| compound | space group | system | functional | E_inv (G0W0, negative for inverted bands) [eV] |
|---|---|---|---|---|
| HgAs₂ | I4₁22 | start: HSE06 | G0W0 from HSE06 with spin-orbit coupling | 0.19 |